| crystal | space group | functional | result |
|---|---|---|---|
| Fe7Ni3 | C2/m | DFT-PBEsol | volume of the conventional unit cell 216.2 Å³; number of formula units Z 2 |
| LaY4Si2O12 | C2/m | SevenNet-0 (machine-learned potential) | conventional cell volume 491.2 Å³; number of atoms in the cell 38; volume per atom 12.93 Å³ |